According to r²SCAN, Mg2Pt3Pd8 (space group P-1) has a cell volume of 196.5 Å³ and a number of formula units Z of 1.
At the r²SCAN level, ZnU2O6 (space group P321) shows a unit cell volume (27 atoms) of 362.1 Å³.
According to vdW-DF, Sn3GeS4Se4 (space group P-3m1) has a unit cell volume (12 atoms) of 322.8 Å³.
At the SevenNet-0 (machine-learned potential) level, SrPtCuAl5 (space group Imm2) shows a conventional cell volume (Z = 2) of 295.5 Å³.
At the LDA level, TaNbAsP (space group Imm2) shows a unit cell volume of 129.3 Å³ and a number of formula units Z of 2.
According to SevenNet-0 (machine-learned potential), CaSnTa2O7 (space group Imma) has a unit cell volume of 601.4 Å³ and a number of formula units Z of 4.
At the r²SCAN+U level, Mg5ZnO6 (space group C2/m) shows a unit cell volume (24 atoms) of 224.6 Å³.
At the PET-MAD-S 1.6 (machine-learned potential) level, Cd2Mg2S3Se (space group Amm2) shows a volume of the unit cell (16 atoms) of 396.6 Å³.
According to r²SCAN, InGaF4 (space group P2_1/c) has a volume of the conventional unit cell of 348.7 Å³, a number of formula units Z of 4 and a volume per atom of 14.53 Å³.
According to r²SCAN, BaMgPb (space group Pnma) has a unit-cell volume (12 atoms) of 401.0 Å³.
According to GGA-PBEsol, Sc4PbCBi (space group I4mm) has a unit-cell volume of 295.8 Å³, a number of formula units Z of 2 and a volume per atom of 21.13 Å³.
At the optB88-vdW level, B2 thallous bromide shows a volume of the conventional unit cell (2 atoms) of 63.72 Å³.
At the GGA-PBEsol level, LiCa2CuO4 (space group P4/mmm) shows a unit cell volume (Z = 1) of 90.55 Å³.
At the r²SCAN level, SrMgSSe (space group R3m) shows a unit-cell volume (hexagonal axes, Z = 3) of 285.4 Å³.
According to MS-B86bl, Lu2SbO2 (space group I4/mmm) has a unit cell volume (10 atoms) of 186.9 Å³.
According to HSE, BaSrCdAs2 (space group Cmc2_1) has a cell volume V (Z = 4) of 613.1 Å³.
At the GGA-PBEsol level, SrPd2As2 (space group P4/nmm) shows a unit cell volume of 194.5 Å³ and a number of atoms in the cell of 10.
At the r²SCAN level, CrNiCo4Al2 (space group R-3m) shows a volume of the unit cell (hexagonal axes, Z = 3) of 269.7 Å³ and a volume per atom of 11.24 Å³.
At the r²SCAN level, ZrTi5C6 (space group C2/m) shows a cell volume V of 255.6 Å³ and a number of atoms in the cell of 24.
At the LDA level, HgZnSe2 (space group P3m1) shows a cell volume (20 atoms) of 496.4 Å³ and a volume per atom of 24.82 Å³.
At the SOGGA level, SrVB4 (space group P6/mmm) shows a volume of the conventional unit cell of 60.62 Å³ and a number of formula units Z of 1.
According to GGA-PBE, CuPt-ordered InGaAs2 has a volume of the conventional unit cell (hexagonal axes) of 323.7 Å³ and a number of formula units Z of 3.
According to r²SCAN, Ta4Nb4W (space group I4/mmm) has a unit cell volume of 319.0 Å³ and a number of atoms in the cell of 18.
At the GGA-PBEsol level, Nb2SiC (space group P6_3/mmc) shows a unit cell volume (Z = 2) of 108.9 Å³.
At the GGA-PBEsol level, Ti9Hg2C6F4 (space group P-31m) shows a unit cell volume of 296.7 Å³, a number of formula units Z of 1 and a volume per atom of 14.13 Å³.
According to r²SCAN, Al2NP (space group Pmm2) has a volume of the unit cell of 176.2 Å³, a number of atoms in the cell of 12 and a volume per atom of 14.68 Å³.
According to r²SCAN, CaPdAs2 (space group Cmcm) has a unit cell volume (16 atoms) of 333.6 Å³.
According to HSE, KCuF2 (space group I4_1/amd) has a unit-cell volume (16 atoms) of 278.2 Å³.
According to GGA-PBEsol, Na3Nb2S11 (space group C2/c) has a unit cell volume of 3032 Å³, a number of formula units Z of 8 and a volume per atom of 23.69 Å³.
At the r²SCAN level, Pb4Sn2SeSTe4 (space group C2) shows a unit cell volume (24 atoms) of 769.2 Å³ and a volume per atom of 32.05 Å³.
At the EAM (force field) level, TiCo2Al5 (space group I4/mmm) (remark: doubtful: it relaxed to a cell whose proportions differ from the given one's by over 8%) shows a cell volume of 245.1 Å³, a number of formula units Z of 2 and a volume per atom of 15.32 Å³.
According to HSE, rubidium iron molybdate (space group P-3m1) has a volume of the unit cell of 216.7 Å³ and a number of atoms in the cell of 12.